Calculated properties

MACE-MPA-0 (machine-learned potential) run on orthorhombic Hf₂Pt₃Mn₃ (space group Pmmm, no. 47) finished: unit cell volume = 124.8 Å³, number of atoms in the cell = 8, volume per atom = 15.60 Å³
PET-OMat-S (machine-learned potential) run on cubic SnZn₃S₄ (space group P4̄3m, no. 215) finished: unit cell volume = 187.7 Å³, number of formula units Z = 1
HSE06 run on K3Mg2BiO6 (space group C2/m) finished: conventional cell volume (Z = 2) = 326.8 Å³
r²SCAN run on ZrTaNbRu3 (space group P4mm) finished: cell volume (6 atoms) = 97.92 Å³
GGA-PBEsol run on tetragonal Cr₂MoAg₁₂ (space group I4/m, no. 87) finished: unit cell volume = 488.9 Å³, number of atoms in the cell = 30
MACE-MPA-0 (machine-learned potential) run on CsO3Cl (space group Pmn21) (remark: doubtful: it relaxed to a cell whose proportions differ from the given one's by over 8%) finished: cell volume (Z = 2) = 227.5 Å³
r²SCAN run on NaBC6 (space group P-6) finished: unit cell volume = 359.0 Å³, number of formula units Z = 4
r²SCAN run on tetragonal CuZn₂AlS₄ (space group I4̄2m, no. 121) finished: unit cell volume (16 atoms) = 303.4 Å³
GGA-PBEsol run on hexagonal Nb₄SnC₃ (space group P6₃/mmc, no. 194) finished: volume of the unit cell = 211.7 Å³, number of formula units Z = 2
PET-MAD-S 1.6 (machine-learned potential) run on cubic FrCdI₃ (space group Pm3̄m, no. 221) finished: unit cell volume (Z = 1) = 213.7 Å³
r2SCAN+U run on Fe15O16 (space group P1) finished: cell volume (31 atoms) = 330.2 Å³
r²SCAN run on triclinic Cu₂InAlSe₃S (space group P1, no. 1) finished: unit-cell volume (8 atoms) = 177.1 Å³
GGA-PBEsol run on orthorhombic HfZr₃Au₈ (space group Immm, no. 71) finished: unit cell volume = 436.4 Å³, number of formula units Z = 2
B3LYP run on B2 RhAl (space group Pm-3m) finished: conventional cell volume (Z = 1) = 27.02 Å³
MACE-MPA-0 (machine-learned potential) run on Mn2O3 (space group Ia-3) finished: unit cell volume (Z = 16) = 895.2 Å³
r²SCAN run on orthorhombic CoNi₅Ir₂ (space group Pbam, no. 55) finished: unit cell volume (16 atoms) = 187.2 Å³, volume per atom = 11.70 Å³